Computed values

Q: What does r²SCAN+SOC give for AuPt4Fe (P4/mmm, #123)?
A: The magnetocrystalline anisotropy K is 2.83 MJ/m³, the MCA energy is 1.6 meV per magnetic atom, the μ₀H_a is 13 T, the magnetic hardness parameter √(K/(μ₀M_s²)) is 3.55, the upper bound on (BH)_max is 56 kJ/m³ and the spin part of the magnetisation is 0.53 T.

Task: estimate the r²SCAN+SOC result for RuAlO4 (P21/c, #14).
Answer: magnetocrystalline anisotropy K 0.61 MJ/m³ and MCA energy 0.22 meV per magnetic atom

Q: What does r²SCAN+SOC give for Y6VBi2 (P-62m)?
A: The magnetocrystalline anisotropy K is -0.10 MJ/m³ and the MCA energy is -0.17 meV per magnetic atom.

Task: estimate the r²SCAN+SOC result for Au5Mn2 (C2/m, #12).
Answer: magnetocrystalline anisotropy K 1.38 MJ/m³ and MCA energy 0.51 meV per magnetic atom